Calculated properties

r2SCAN gives the Mössbauer signal from 237Np nuclei in PbSc2NpO8 (Cmmm, orthorhombic) a Np Mössbauer isomer shift with respect to NpAl2 of -62 mm/s.